Simulation summary

r²SCAN predicts that the Ru-Ni compound RuNi$_4$ in R-3m has a frequency of the lowest Γ-point optical mode (negative values denote imaginary frequencies) of 86.36 1/cm. GGA-PBEsol predicts that Hf3InN in Pm-3m has a frequency of the lowest Γ-point optical mode (negative values denote imaginary frequencies) of 95.19 1/cm. GGA-PBEsol gives Cd2GeO4 in C2/m a frequency of the lowest Γ-point optical mode (negative values denote imaginary frequencies) of 69.92 1/cm. r²SCAN gives Ti$_6$O (titanium oxide) in P-31m (-2% biaxial strain parallel to (11-20)) a frequency of the lowest Γ-point optical mode (negative values denote imaginary frequencies) of 156.8 1/cm. SevenNet-l3i5 (machine-learned potential) gives Pb$_2$Sn$_3$O$_8$ (lead tin oxide) in C2/m a frequency of the lowest Γ-point optical mode (negative values denote imaginary frequencies) of 71.74 1/cm. HSE predicts that the Mo-Rh-Pt compound Mo$_3$Rh$_2$Pt in P-6m2 (constrained to the Mo$_3$Rh$_2$Ni lattice) has a frequency of the lowest Γ-point optical mode (negative values denote imaginary frequencies) of 76.53 1/cm. GGA-PBEsol predicts that Cd5Hg3S8 in P3m1 (-2% biaxial strain in the (0001) plane) has a frequency of the lowest Γ-point optical mode (negative values denote imaginary frequencies) of 15.66 1/cm. SOGGA predicts that the La-Ag-Ga compound LaAg$_2$Ga$_2$ in I4/mmm has a frequency of the lowest Γ-point optical mode (negative values denote imaginary frequencies) of 54.29 1/cm. GGA-PBEsol gives AuIn$_2$Ag$_2$Sb (gold indium silver antimonide) in R-3m a frequency of the lowest Γ-point optical mode (negative values denote imaginary frequencies) of 17.63 1/cm. GFN1-xTB (tight binding) predicts that TaSi$_4$C$_5$ in P3m1 has a frequency of the lowest Γ-point optical mode (negative values denote imaginary frequencies) of 70.30 1/cm. r²SCAN gives Ga$_2$Se$_2$Te in I4$_1$md (+3% biaxial strain parallel to (100)) a frequency of the lowest Γ-point optical mode (negative values denote imaginary frequencies) of 40.58 1/cm, a mean electronic dielectric constant ε$_∞$ of 6.022 and an orientationally averaged refractive index in the long-wavelength limit of 2.454. GGA-PBEsol predicts that Pb$_2$IrRhN$_2$ (lead iridium rhodium nitride) in Pmmm has a frequency of the lowest Γ-point optical mode (negative values denote imaginary frequencies) of -26.53 1/cm. MACE-MPA-0 (machine-learned potential) predicts that Mg2La3LuO8 in Amm2 has a frequency of the lowest Γ-point optical mode (negative values denote imaginary frequencies) of -187.9 1/cm. r²SCAN predicts that the La-Pd-Zn compound LaPd$_4$Zn in Cmmm (-3% biaxial strain parallel to (100)) has a frequency of the lowest Γ-point optical mode (negative values denote imaginary frequencies) of 59.39 1/cm. PET-OMat-S+D3(BJ) (machine-learned potential) gives Lu$_2$S$_3$ (lutetium sulfide) in Pnma a frequency of the lowest Γ-point optical mode (negative values denote imaginary frequencies) of 48.84 1/cm. SevenNet-0 (machine-learned potential) gives the Sc-Ti-W compound ScTiW$_4$ in F-43m a frequency of the lowest Γ-point optical mode (negative values denote imaginary frequencies) of 68.59 1/cm.